First-principles data

Compound, Symmetry, Functional, Cohesive-energy deficit in the random-phase approximation (RPA) [eV/atom]
Si2(CN2)N2, Aea2, derived from diffusion Monte Carlo on cohesion (with LDA's fixed nodes) and from the RPA on formation and cohesion (on r²SCAN's orbitals), 0.29
Sr2(CN2)Cl2, C2/m, derived from diffusion Monte Carlo on cohesion (with LDA's fixed nodes) and from the RPA on formation and cohesion (on r²SCAN's orbitals), 0.23